{"compound": "SrIrFeGe₂", "space_group": "#119", "method": "HSE06 hybrid DFT", "remark": "doubtful: the cells may be in different spin or electronic states, so their differences needn't come from the stated change", "spin polarisation near the Fermi level [%]": 7.48, "largest spin moment on one atom [μB]": 2.823}
{"compound": "MnCu₂Ga(110) surface", "space_group": "#225", "system": "8.3 Å film", "method": "BEEF-vdW", "remark": "doubtful", "spin polarisation near the Fermi level [%]": -20.45}
{"compound": "RuPt₆Pd", "space_group": "#123", "system": "Co_{Pd} defect, 1 in 4", "method": "HISS", "spin polarisation near the Fermi level [%]": -19.55, "largest spin moment on one atom [μB]": 3.029}
{"compound": "MnFe₈Pt₂Pd", "space_group": "#38", "system": "+2.25% shear strain between [001] and [010]", "method": "r2SCAN meta-GGA", "remark": "not the ground state", "spin polarisation near the Fermi level [%]": -58.32, "largest spin moment on one atom [μB]": 3.860, "energy relative to the unstrained cell [meV/atom]": -8.254, "shear stress [GPa]": 0.453}
{"compound": "Pd5Ni", "space_group": "R32", "system": "(10-10) surface, 6.7 Å film", "method": "vdW-DF2", "remark": "doubtful", "spin polarisation near the Fermi level [%]": -51.84}
{"compound": "Li₂CuRhO₄", "space_group": "#10", "system": "Au_{Cu} defect, 1 in 4", "method": "r2SCAN meta-GGA", "spin polarisation near the Fermi level [%]": -31.70, "largest spin moment on one atom [μB]": 0.608}
{"compound": "L12-ordered Pt₃Ni", "system": "+2.25% shear strain between [110] and [001]", "method": "vdW-DF-C09", "remark": "doubtful", "spin polarisation near the Fermi level [%]": -43.85, "energy relative to the unstrained cell [meV/atom]": 2.284}
{"compound": "TiAlV₂Pd₁₂", "space_group": "#139", "method": "r²SCAN-L", "remark": "doubtful: the average over energy may be far from the value at the Fermi level itself, and can even change the other way", "spin polarisation near the Fermi level [%]": 42.24}